Na4AlGaF10 (space group C2/m), +1.8% shear strain between [100] and [010] by CAM-B3LYP -> energy at which optical absorption first reaches 10 per micrometre 12.26 eV, optical reflectivity at a wavelength of 589 nm 1.382 %, refractive index at a wavelength of 589 nm 1.266, k at 589 nm 0.000, refractive index at a wavelength of 193 nm 1.292, k at 193 nm 0.000
chalcopyrite CuAlS2 by PBEsol+D3(BJ) -> energy at which optical absorption first reaches 10 per micrometre 2.994 eV, optical reflectivity at a wavelength of 589 nm 25.18 %, refractive index at a wavelength of 589 nm 3.012, k at 589 nm 0.077, refractive index at a wavelength of 193 nm 2.997, k at 193 nm 1.524 [lab value: refractive index = 2.4 (chalcopyrite)]
tetragonal NaHO (space group P4/nmm) by rev-vdW-DF2 -> energy at which optical absorption first reaches 10 per micrometre 4.495 eV, optical reflectivity at a wavelength of 589 nm 5.135 %, refractive index at a wavelength of 589 nm 1.586, k at 589 nm 0.000, refractive index at a wavelength of 193 nm 1.617, k at 193 nm 0.306 [lab value: NaHO (orthorhombic, Cmcm): refractive index = 1.47 (at 589 nm, middle principal value)]
monoclinic Al3BNP3 (space group Cm), -1% isotropic strain within the (010) plane by hybrid DFT (HSE06) -> energy at which optical absorption first reaches 10 per micrometre 3.133 eV, optical reflectivity at a wavelength of 589 nm 26.29 %, refractive index at a wavelength of 589 nm 3.103, k at 589 nm 0.061, refractive index at a wavelength of 193 nm 2.656, k at 193 nm 2.805
KMgBiCl6 (space group P312), at 3 GPa by hybrid DFT (HSE06) -> energy at which optical absorption first reaches 10 per micrometre 5.110 eV, optical reflectivity at a wavelength of 589 nm 9.134 %, refractive index at a wavelength of 589 nm 1.866, k at 589 nm 0.000, refractive index at a wavelength of 193 nm 2.466, k at 193 nm 0.532
CdO (space group P63mc) by SCAN -> energy at which optical absorption first reaches 10 per micrometre 1.674 eV, optical reflectivity at a wavelength of 589 nm 13.46 %, refractive index at a wavelength of 589 nm 1.968, k at 589 nm 0.535, refractive index at a wavelength of 193 nm 1.678, k at 193 nm 0.587 [lab value: CdO (phase not stated): refractive index = 2.49 (lithium light)]
cubic cesium rhenium chloride Cs2ReCl6 (space group Fm-3m) by DFT (PBEsol) -> energy at which optical absorption first reaches 10 per micrometre 2.948 eV, optical reflectivity at a wavelength of 589 nm 13.17 %, refractive index at a wavelength of 589 nm 2.139, k at 589 nm 0.000, refractive index at a wavelength of 193 nm 2.225, k at 193 nm 0.492
tetragonal Pb2Sn2STe3 (space group P4mm) by DFT (LDA) -> energy at which optical absorption first reaches 10 per micrometre 0.937 eV, optical reflectivity at a wavelength of 589 nm 67.09 %, refractive index at a wavelength of 589 nm 4.604, refractive index at a wavelength of 193 nm 1.179, k at 193 nm 1.643